Calculated properties

We ran DFT (r2SCAN) on RbKNaSb (rubidium potassium sodium antimonide) [#186] and found that its conventional cell volume (8 atoms) is 317.0 Å³. When La4SeSO12 [#5] is calculated with MACE-MPA-0+D3(BJ) (machine-learned potential), the cell volume V (Z = 2) is 504.0 Å³. When Al2Cu intermetallic [#164] is calculated with DFT-PBE, the volume of the conventional unit cell (Z = 1) is 44.45 Å³. When Ta2MoGa intermetallic [#225] is calculated with r²SCAN+SOC, the volume of the unit cell (16 atoms) is 264.5 Å³.